We ran DFT-r2SCAN on Ca5Mg3 (space group Cmmm) and found that its ε_2 at 3 eV excluding the intraband (Drude) term is 3.8 and its ε_2 at 5 eV excluding the intraband (Drude) term is 3.1.
We ran DFT-r2SCAN on AcNiGa2 (space group Cmmm) and found that its ε_2 at 0.5 eV excluding the intraband (Drude) term is 48, its ε_2 at 0.75 eV excluding the intraband (Drude) term is 37, its ε_2 at 1 eV excluding the intraband (Drude) term is 30, its ε_2 at 1.25 eV excluding the intraband (Drude) term is 24, its ε_2 at 1.5 eV excluding the intraband (Drude) term is 22 and its ε_2 at 2 eV excluding the intraband (Drude) term is 15.
We ran DFT-r2SCAN on LaCu6Al6 (space group Immm) and found that its ε_2 at 3 eV excluding the intraband (Drude) term is 16 and its ε_2 at 5 eV excluding the intraband (Drude) term is 8.4.
When La2Ni4Ga3Sn (space group P-4m2) is calculated with DFT-r2SCAN, the ε_2 at 3 eV excluding the intraband (Drude) term is 9.3 and the ε_2 at 5 eV excluding the intraband (Drude) term is 6.7.
When Zr4PdAs (space group P4/mcc) is calculated with DFT-r2SCAN, the ε_2 at 3 eV excluding the intraband (Drude) term is 12 and the ε_2 at 5 eV excluding the intraband (Drude) term is 9.1.
When YCo2GeP (space group I4mm) is calculated with DFT-r2SCAN, the ε_2 at 3 eV excluding the intraband (Drude) term is 10 and the ε_2 at 5 eV excluding the intraband (Drude) term is 8.3.
When 1T-lithium vanadium disulfide is calculated with DFT-r2SCAN, the ε_2 at 3 eV excluding the intraband (Drude) term is 6.4 and the ε_2 at 5 eV excluding the intraband (Drude) term is 7.8.
We ran DFT-r2SCAN on La3Pd8Zn (space group R3m) and found that its ε_2 at 3 eV excluding the intraband (Drude) term is 15 and its ε_2 at 5 eV excluding the intraband (Drude) term is 8.9.
When Ca2Ni3Cu (space group R-3m) is calculated with DFT-r2SCAN, the ε_2 at 3 eV excluding the intraband (Drude) term is 9.8 and the ε_2 at 5 eV excluding the intraband (Drude) term is 5.4.
We ran DFT-r2SCAN on Y3Cu4Si4 (space group Immm) and found that its ε_2 at 0.5 eV excluding the intraband (Drude) term is 35, its ε_2 at 0.75 eV excluding the intraband (Drude) term is 18, its ε_2 at 1 eV excluding the intraband (Drude) term is 15, its ε_2 at 1.25 eV excluding the intraband (Drude) term is 15, its ε_2 at 1.5 eV excluding the intraband (Drude) term is 18 and its ε_2 at 2 eV excluding the intraband (Drude) term is 18.
We ran DFT-r2SCAN on MgRh6Zn (space group C2/m) and found that its ε_2 at 0.5 eV excluding the intraband (Drude) term is 117, its ε_2 at 0.75 eV excluding the intraband (Drude) term is 85, its ε_2 at 1 eV excluding the intraband (Drude) term is 65, its ε_2 at 1.25 eV excluding the intraband (Drude) term is 55, its ε_2 at 1.5 eV excluding the intraband (Drude) term is 47 and its ε_2 at 2 eV excluding the intraband (Drude) term is 36.
When UNH (space group R-3m) is calculated with DFT-r2SCAN, the ε_2 at 3 eV excluding the intraband (Drude) term is 2.8 and the ε_2 at 5 eV excluding the intraband (Drude) term is 6.3.